{"formula": "Ni4O(PO4)2", "sg": "P21/c", "xc": "r²SCAN+U", "remark": "the magnetic order is undecided", "max. atomic moment [μ_B]": 1.72, "magnetisation μ0M [T]": 0.30, "energy of the lowest non-ferromagnetic order relative to the ferromagnetic state [meV per magnetic atom]": -5}